DFT results

Q: What does DFT-r2SCAN give for VRu in P2/m?
A: The energy above the convex hull is 7 meV/atom, the cohesive energy (E_coh) is 5.81 eV atom⁻¹, the density of states at the Fermi level is 0.48 per eV per atom, the band-structure Sommerfeld coefficient γ_band is 2.26 mJ/(mol K²) and the crystal density is 9.39 g cm⁻³.

Task: estimate the DFT-r2SCAN result for Sc4Ir3 in R-3m.
Answer: energy above the convex hull 12 meV/atom, cohesive energy (E_coh) 6.35 eV atom⁻¹, density of states at the Fermi level 0.61 per eV per atom, band-structure Sommerfeld coefficient γ_band 10.01 mJ/(mol K²), crystal density 9.65 g cm⁻³ and heat of formation with spin-orbit effects included -0.978 eV atom⁻¹

Task: estimate the r2SCAN+rVV10 result for AuGaTe2 in Pna2_1.
Answer: energy above the convex hull 43 meV/atom, cohesive energy (E_coh) 3.18 eV atom⁻¹, density of states at the Fermi level 0.002 per eV per atom, band-structure Sommerfeld coefficient γ_band 0.016 mJ/(mol K²), crystal density 7.34 g cm⁻³ and heat of formation with spin-orbit effects included -0.203 eV atom⁻¹

Task: estimate the DFT-r2SCAN result for Mg6InSn in P-6m2.
Answer: energy above the convex hull 42 meV/atom, cohesive energy (E_coh) 2.10 eV atom⁻¹, density of states at the Fermi level 0.34 per eV per atom, band-structure Sommerfeld coefficient γ_band 6.40 mJ/(mol K²), crystal density 3.55 g cm⁻³ and heat of formation with spin-orbit effects included -0.112 eV atom⁻¹

Task: estimate the DFT-r2SCAN result for Ca2CuAuN in P2_1/m.
Answer: energy above the convex hull 86 meV/atom, cohesive energy (E_coh) 3.90 eV atom⁻¹, density of states at the Fermi level 0.48 per eV per atom, band-structure Sommerfeld coefficient γ_band 5.60 mJ/(mol K²), crystal density 6.01 g cm⁻³ and heat of formation with spin-orbit effects included -0.651 eV atom⁻¹

Q: What does DFT-r2SCAN give for YbNiIn4 in Cmcm?
A: The energy above the convex hull is 5 meV/atom, the cohesive energy (E_coh) is 3.11 eV atom⁻¹, the density of states at the Fermi level is 0.46 per eV per atom, the band-structure Sommerfeld coefficient γ_band is 6.54 mJ/(mol K²), the crystal density is 8.73 g cm⁻³ and the heat of formation with spin-orbit effects included is -0.399 eV atom⁻¹.

Q: What does DFT-r2SCAN give for Nb2Ni2Al in Cmmm?
A: The energy above the convex hull is 65 meV/atom, the cohesive energy (E_coh) is 5.48 eV atom⁻¹, the density of states at the Fermi level is 0.61 per eV per atom, the band-structure Sommerfeld coefficient γ_band is 7.20 mJ/(mol K²) and the crystal density is 7.71 g cm⁻³.

Q: What does DFT-r2SCAN give for Ca3Pd7Si4 in C2/m?
A: The energy above the convex hull is 42 meV/atom, the cohesive energy (E_coh) is 4.62 eV atom⁻¹, the density of states at the Fermi level is 0.43 per eV per atom, the band-structure Sommerfeld coefficient γ_band is 14.3 mJ/(mol K²) and the crystal density is 6.77 g cm⁻³.

Q: What does DFT-r2SCAN give for MgPt6B3 in Cm?
A: The energy above the convex hull is 32 meV/atom, the cohesive energy (E_coh) is 5.85 eV atom⁻¹, the density of states at the Fermi level is 0.24 per eV per atom, the band-structure Sommerfeld coefficient γ_band is 5.7 mJ/(mol K²), the crystal density is 14.9 g cm⁻³ and the heat of formation with spin-orbit effects included is -0.379 eV atom⁻¹.

Task: estimate the DFT-r2SCAN result for Sr2NiCu3 in Fmmm.
Answer: energy above the convex hull 70 meV/atom, cohesive energy (E_coh) 3.31 eV atom⁻¹, density of states at the Fermi level 0.42 per eV per atom, band-structure Sommerfeld coefficient γ_band 5.88 mJ/(mol K²) and crystal density 5.49 g cm⁻³

Q: What does DFT-r2SCAN give for CaHfNi2 in P4/mmm?
A: The energy above the convex hull is 114 meV/atom, the cohesive energy (E_coh) is 4.70 eV atom⁻¹, the density of states at the Fermi level is 0.59 per eV per atom, the band-structure Sommerfeld coefficient γ_band is 5.60 mJ/(mol K²), the crystal density is 7.79 g cm⁻³ and the heat of formation with spin-orbit effects included is -0.267 eV atom⁻¹.

Q: What does DFT-r2SCAN give for YHfAl in P4/nmm?
A: The energy above the convex hull is 75 meV/atom, the cohesive energy (E_coh) is 4.96 eV atom⁻¹, the density of states at the Fermi level is 0.84 per eV per atom, the band-structure Sommerfeld coefficient γ_band is 5.97 mJ/(mol K²), the crystal density is 6.63 g cm⁻³ and the heat of formation with spin-orbit effects included is -0.269 eV atom⁻¹.